Q: What does r2SCAN+rVV10 give for alpha-ZnC2O4·2H2O?
A: The unit-cell volume is 463.3 Å³, the number of formula units Z is 4 and the volume per atom is 8.910 Å³.

Q: What does SevenNet-l3i5 (machine-learned potential) give for Ba3Ti2NbO9 (P-3m1)?
A: The unit-cell volume is 203.8 Å³ and the number of atoms in the cell is 15.

Task: estimate the DFT (r2SCAN) result for tetragonal Ti5ZrRaO3N5 (I4/mmm).
Answer: unit-cell volume (60 atoms) 706.8 Å³

Task: estimate the r2SCAN+rVV10 result for Mg2PoTe (I-42d).
Answer: unit-cell volume (Z = 4) 557.3 Å³

Task: estimate the DFT (r2SCAN) result for Na2H4BO4Cl (P4/nmm).
Answer: unit-cell volume (Z = 2) 247.7 Å³

Task: estimate the MACE-MPA-0 (machine-learned potential) result for tetragonal Mn7VC2 (P4/mmm).
Answer: unit-cell volume (10 atoms) 109.8 Å³ and volume per atom 10.98 Å³

Task: estimate the DFT (r2SCAN) result for tetragonal Ba3SiSe5 (I4/mcm).
Answer: unit-cell volume (Z = 4) 1099 Å³ and volume per atom 30.53 Å³

Task: estimate the PET-OMAD-S (machine-learned potential) result for W4Ru3Ir (Fmm2).
Answer: unit-cell volume 465.7 Å³ and number of atoms in the cell 32